Simulation summary

formula & symmetry & method & result \\
\hline
Hf1 Y4 Zn5 & P4/mmm & DFT (r2SCAN) & average Bader volume per Y atom 17.4 Å³; average Bader volume per Hf atom 18.1 Å³; average Bader volume per Zn atom 25.5 Å³ \\
Ni2 Sc3 Y1 & C2/m & DFT (r2SCAN) & average Bader volume per Y atom 17.5 Å³; average Bader volume per Sc atom 15.3 Å³; average Bader volume per Ni atom 28.1 Å³ \\
CrU2S6 & P21/c & DFT (r2SCAN) & average Bader volume per Cr atom 9.2 Å³; average Bader volume per U atom 18.2 Å³; average Bader volume per S atom 22.9 Å³ \\
Ni10 Y1 Zr1 & Pmmm & DFT (r2SCAN) & average Bader volume per Y atom 14.0 Å³; average Bader volume per Zr atom 13.6 Å³; average Bader volume per Ni atom 12.7 Å³ \\
SrAlSb & Pnma & r2SCAN+rVV10 & average Bader volume per Sr atom 20.6 Å³; average Bader volume per Al atom 21.8 Å³; average Bader volume per Sb atom 48.4 Å³ \\
Ga2 Ge1 Na2 S6 & Fdd2 & DFT (r2SCAN) & average Bader volume per Na atom 10.7 Å³; average Bader volume per Ga atom 12.3 Å³; average Bader volume per Ge atom 12.6 Å³; average Bader volume per S atom 33.4 Å³ \\
Cd1 Cs1 F6 Rh1 & Imma & DFT (r2SCAN) & average Bader volume per Cs atom 40.1 Å³; average Bader volume per Cd atom 14.3 Å³; average Bader volume per Rh atom 12.2 Å³; average Bader volume per F atom 15.3 Å³ \\
Cu1 La2 Te5 Y1 & Cmc2$_1$ & r2SCAN+rVV10 & average Bader volume per La atom 23.3 Å³; average Bader volume per Y atom 15.8 Å³; average Bader volume per Cu atom 16.1 Å³; average Bader volume per Te atom 38.4 Å³ \\
P3 V5 & P6$_3$/mcm & DFT (r2SCAN) & average Bader volume per V atom 10.0 Å³; average Bader volume per P atom 16.5 Å³ \\
F1 O4 Pa1 V1 & C2/m & DFT (r2SCAN) & average Bader volume per Pa atom 14.8 Å³; average Bader volume per V atom 8.9 Å³; average Bader volume per O atom 15.7 Å³; average Bader volume per F atom 15.1 Å³ \\
Ag3 Al1 & R3 & DFT (r2SCAN) & average Bader volume per Ag atom 18.7 Å³; average Bader volume per Al atom 10.9 Å³ \\
Li5SbS4Cl2 & Amm2 & DFT (r2SCAN) & average Bader volume per Li atom 3.8 Å³; average Bader volume per Sb atom 18.4 Å³; average Bader volume per S atom 33.9 Å³; average Bader volume per Cl atom 33.5 Å³ \\
Cs3CaNp2O9 & P3m1 & r2SCAN+U & average Bader volume per Cs atom 28.7 Å³; average Bader volume per Ca atom 12.8 Å³; average Bader volume per Np atom 13.8 Å³; average Bader volume per O atom 14.5 Å³ \\
Fe1 Ir1 O6 Zn1 & P$\bar{3}$1c & r2SCAN+U & average Bader volume per Zn atom 8.9 Å³; average Bader volume per Fe atom 6.9 Å³; average Bader volume per Ir atom 10.5 Å³; average Bader volume per O atom 11.5 Å³ \\
LiBH$_4$ phase III & - & DFT (r2SCAN) & average Bader volume per Li atom 3.8 Å³; average Bader volume per B atom 4.0 Å³; average Bader volume per H atom 10.6 Å³ \\
Ba13 Ca2 & P$\bar{1}$ & DFT (r2SCAN) & average Bader volume per Ba atom 60.7 Å³; average Bader volume per Ca atom 78.2 Å³ \\